Computed values

* CdBeSe2 (P-4m2), on the lattice of BeZnSe2: GGA-PBEsol static dielectric constant 9
* In4GeO8 (C2/m): GGA-PBEsol static dielectric constant 18
* MoMgBa2O6 (Fm-3m): r²SCAN static dielectric constant 23
* Mg2Ba2Sb2O (P6_3/mmc): r2SCAN and r2SCAN+rVV10 static dielectric constant 15
* Nb3LiO8 (C2/c): r²SCAN static dielectric constant 30 [experiment: Nb3LiO8 (P21/c): static permittivity = 34 (ceramic, at microwave frequency)]
* NbLi4KO5 (P-1): r²SCAN static dielectric constant 12
* CsKBrI (R3m), -1% uniaxial strain along [0001]: r²SCAN static dielectric constant 5
* CH2CoO3 (R-3): r2SCAN+U+rVV10 and HSE06 static dielectric constant 4
* BeZnSe2 (Cm): r²SCAN static dielectric constant 9
* PbS (Pnma): r2SCAN and r2SCAN+rVV10 static dielectric constant 49 [experiment: PbS (Fm-3m): static permittivity = 172 (300 K)]
* K3LiIrO4 (C2/c): r2SCAN and HSE06 static dielectric constant 9
* AgBa2LiSb2 (P-6m2): GGA-PBEsol (remark: doubtful) static dielectric constant 24
* ZnLi2GeS4 (I-42m): GGA-PBEsol static dielectric constant 8
* Ba4GeP4 (P-43n): r2SCAN and r2SCAN+rVV10 static dielectric constant 18
* Mg2CuTeO6 (P1): r2SCAN and HSE06 static dielectric constant 10
* Zr3PrF15 (R3m): r²SCAN static dielectric constant 12
* LuSBr (Pmmn): r2SCAN and r2SCAN+rVV10 static dielectric constant 10
* ordered W0.5Mo0.5S2 (P-3m1): r2SCAN and r2SCAN+rVV10 static dielectric constant 11
* Hf2Pd2GaBi (I-42d): r²SCAN static dielectric constant 24
* Ti2MnS6 (P-3m1): r2SCAN+U+rVV10 and HSE06 static dielectric constant 43
* LuInRb2S4 (P2/m), on the lattice of Rb2InScS4: r²SCAN static dielectric constant 12
* PdPbF4 (I4/mcm): PBE0 static dielectric constant 16
* Nb2Mg3O8 (C2/m): r²SCAN static dielectric constant 9
* Lu2GeO5 (P2_1/c): r²SCAN static dielectric constant 12
* CuNaSe (P4/nmm): r²SCAN static dielectric constant 14
* Ga2AlTe3 (C2/m): r2SCAN and r2SCAN+rVV10 static dielectric constant 10
* ZnNaSH (R-3m): GGA-PBEsol static dielectric constant 9
* Cs2Pd3S4 (Fmmm): r2SCAN and r2SCAN+rVV10 static dielectric constant 9 [experiment: Cs2Pd3S4 (C2/m): static permittivity = 8 (approximate value)]
* CuPt-ordered Ga0.5Al0.5As (R3m): r²SCAN static dielectric constant 12
* GaMgBaNaSe4 (I-4): r²SCAN static dielectric constant 10
* GaMnF5 (C2/c): r2SCAN+U and HSE06 static dielectric constant 8
* Ba4SbICl4 (Cm), +1.5% uniaxial strain along [010], other dimensions held: r²SCAN static dielectric constant 10